Li2CaMgCl6 (space group R3, No. 146); DFT (LDA); volume of the conventional unit cell (hexagonal axes, Z = 3) 599.8 Å³
WMo (space group Cmmm, No. 65); DFT-PBE; volume of the conventional unit cell 63.97 Å³; number of formula units Z 2
zinc-blende BeS (space group F-43m, No. 216); M06-SX; volume of the conventional unit cell (8 atoms) 113.9 Å³
γ-FeO(OH) (space group Cmc21); r2SCAN+U+rVV10; volume of the conventional unit cell 147.4 Å³; number of atoms in the cell 16
Y2Pd3AgGa4 (space group P-4m2); DFT-r2SCAN; volume of the conventional unit cell (Z = 1) 186.4 Å³
BaPd2SbP (space group I4/mmm, No. 139); DFT-r2SCAN; volume of the conventional unit cell (20 atoms) 444.6 Å³; volume per atom 22.23 Å³
RaAgPoF (space group P4/nmm, No. 129); DFT-PBEsol; volume of the conventional unit cell (Z = 2) 210.3 Å³; volume per atom 26.29 Å³
SrPbTiSnO6 (space group P4mm, No. 99); SevenNet-l3i5+D3(BJ) (machine-learned potential); volume of the conventional unit cell (10 atoms) 130.2 Å³; volume per atom 13.02 Å³
CuInSeS (space group Cc, No. 9); PET-OMat-S (machine-learned potential); volume of the conventional unit cell 375.4 Å³; number of atoms in the cell 16
RbNaBe2P2 (space group P4mm, No. 99); r2SCAN+D4; volume of the conventional unit cell 117.8 Å³; number of formula units Z 1
Sc4MgC2Te (space group P-6m2); DFT-r2SCAN; volume of the conventional unit cell (Z = 1) 152.0 Å³; volume per atom 19.00 Å³
SrAl2O4 (space group Pnma, No. 62); DFT-r2SCAN; volume of the conventional unit cell (Z = 4) 284.3 Å³; volume per atom 10.15 Å³
LiAg3O2 (space group Amm2, No. 38); DFT-r2SCAN; volume of the conventional unit cell 166.3 Å³; number of atoms in the cell 12
ZrTiF6 (space group Fm-3m, No. 225); r2SCANh; volume of the conventional unit cell 556.5 Å³; number of atoms in the cell 32; volume per atom 17.39 Å³
Ag3AsSe4 (space group P-43m); DFT-r2SCAN; volume of the conventional unit cell (Z = 1) 209.0 Å³
CsLuTe2 (space group P6_3/mmc, No. 194); DFT-r2SCAN; volume of the conventional unit cell 308.6 Å³; number of atoms in the cell 8; volume per atom 38.57 Å³
Cd4S3Se (space group P3m1, No. 156); DFT-PBE; volume of the conventional unit cell (8 atoms) 217.7 Å³
HfIrSi (space group Pnma, No. 62); DFT-r2SCAN; volume of the conventional unit cell (12 atoms) 188.3 Å³
HfWSn2O8 (space group Pmmm, No. 47); DFT-PBE; volume of the conventional unit cell (Z = 1) 151.9 Å³
Sr3N2 (space group C2/m, No. 12); PET-OMat-S (machine-learned potential); volume of the conventional unit cell 671.1 Å³; number of atoms in the cell 30
Na2InPS4 (space group I-42m, No. 121); PET-OMat-S (machine-learned potential); volume of the conventional unit cell 408.1 Å³; number of atoms in the cell 16
Ag2HgSnSe4 (space group I-42m); DFT-HSE06; volume of the conventional unit cell (16 atoms) 453.5 Å³
NdNi2Ge2 (space group I4/mmm, No. 139); DFT-r2SCAN; volume of the conventional unit cell (Z = 2) 166.7 Å³; volume per atom 16.67 Å³
Ca3Y5P4 (space group R-3m, No. 166); DFT-r2SCAN; volume of the conventional unit cell (hexagonal axes) 1064 Å³; number of formula units Z 3